[HSE06] monoclinic AgAsS₂ (C2/c, monoclinic): calculated E_g^dir = 2.51 eV, calculated band gap with SOC = 2.40 eV; vs measured: AgAsS2 (phase not stated): smallest direct gap = 2.14 eV (293 K, photoconductivity spectral maximum), band gap = 1.95 eV
[r2SCAN+rVV10] monoclinic AcYLi₂Te₄ (P2/m, monoclinic): calculated E_g^dir = 1.40 eV, calculated band gap with SOC = 1.15 eV
[HSE06] triclinic C₃₃H₂₄N₄ (P1, triclinic): calculated E_g^dir = 3.04 eV, calculated band gap with SOC = 2.74 eV
[HSE06] tetragonal MgAg₂GeTe₄ (I4̄2m, tetragonal): calculated E_g^dir = 0.78 eV, calculated band gap with SOC = 0.54 eV
[HSE06] AgIn2AsTe2 (I-4m2): calculated E_g^dir = 0.51 eV, calculated band gap with SOC = 0.31 eV
[r²SCAN] monoclinic NpBiBa₂O₆ (C2/m, monoclinic): calculated E_g^dir = 1.20 eV, calculated band gap with SOC = 0.69 eV
[HSE06] triclinic NpP₂BrO₈ (P1̄, triclinic): calculated E_g^dir = 1.86 eV
[GW (G₀W₀@r2SCAN)] hexagonal AlGaTe₂ (P6̄m2, hexagonal): calculated E_g^dir = 2.09 eV, quasiparticle weight at the valence band maximum = 0.78, quasiparticle weight at the conduction band minimum = 0.79, calculated band gap with SOC = 1.45 eV, calculated minimum direct band gap with spin-orbit coupling = 2.01 eV
[HSE06] K4P2O6·4H2O (Cc): calculated E_g^dir = 6.28 eV
[r2SCAN0] tetragonal YNaTe₄O₁₀ (P4₂/nbc, tetragonal), on the r2SCAN structure: calculated E_g^dir = 5.54 eV
[r2SCAN+rVV10] orthorhombic LaCu₃O₅C (Pmn2₁, orthorhombic): calculated E_g^dir = 1.88 eV
[r2SCAN+rVV10] RbGaHfSe3 (P21/m): calculated E_g^dir = 0.25 eV, calculated band gap with SOC = 0.22 eV